Calculated properties

Compound & Symmetry & Method & Result \\
\hline
GeSeZn & P3m1, no. 156 & HSE06 hybrid DFT & conventional cell volume (Z = 1) 59.73 Å³; volume per atom 19.91 Å³ \\
GeMoO2 & R-3m, no. 166 & r2SCAN meta-GGA & conventional cell volume (hexagonal axes) 141.2 Å³; number of atoms in the cell 12; volume per atom 11.76 Å³ \\
B6Ir11Zn6 & Pmmm, no. 47 & r2SCAN meta-GGA & conventional cell volume 279.7 Å³; number of atoms in the cell 23; volume per atom 12.16 Å³ \\
NiPtSi & P4/nmm, no. 129 & DFT (PBEsol) & conventional cell volume (6 atoms) 75.19 Å³ \\
diamond-cubic germanium & - & r2SCAN meta-GGA & conventional cell volume 182.7 Å³; number of atoms in the cell 8 \\
Cr2InO8Sc & P-3m1, no. 164 & DFT (PBEsol) & conventional cell volume (12 atoms) 189.8 Å³ \\
O6S2Sr4 & P1, no. 1 & r2SCAN meta-GGA & conventional cell volume (Z = 6) 1267 Å³ \\
BeMg3Te4 & P-43m, no. 215 & HSE06 hybrid DFT & conventional cell volume (8 atoms) 244.4 Å³ \\
MnNbTa4 & P4/mmm, no. 123 & r2SCAN meta-GGA & conventional cell volume 100.4 Å³; number of formula units Z 1 \\
RbFeMo2O8 & P-3m1 & revTPSS & conventional cell volume (12 atoms) 218.3 Å³; volume per atom 18.19 Å³ \\
CoB & Cmcm & vdW-DF-cx & conventional cell volume (Z = 4) 61.76 Å³; volume per atom 7.720 Å³ \\
ordered Cd0.5Zn0.5O & R-3m, no. 166 & DFT-LDA & conventional cell volume (hexagonal axes) 132.5 Å³; number of atoms in the cell 12; volume per atom 11.04 Å³ \\
ordered Ge0.4Si0.6 & R-3m, no. 166 & DFT-LDA & conventional cell volume (hexagonal axes, 30 atoms) 612.4 Å³ \\
Ga2Na2SSe3 & R3m, no. 160 & r2SCAN+D3(BJ) & conventional cell volume (hexagonal axes) 602.9 Å³; number of atoms in the cell 24; volume per atom 25.12 Å³ \\
zinc-blende ZnTe & - & DFT (PBE) & conventional cell volume 234.1 Å³; number of atoms in the cell 8 \\
CN2Nb2Zr & P3m1, no. 156 & PET-OMAD-S (machine-learned potential) & conventional cell volume 66.85 Å³; number of formula units Z 1 \\